Simulation summary

We ran r²SCAN, averaged at 300 K on monoclinic Y$_{2}$Br$_{3}$ (yttrium sesquibromide) in C2/m and found that its average effective mass of holes is 5.14 m0.
When cubic KBaOs$_{2}$O$_{6}$ in Fm$\bar{3}$m is calculated with r²SCAN, the V/N is 12.4 Å³/atom.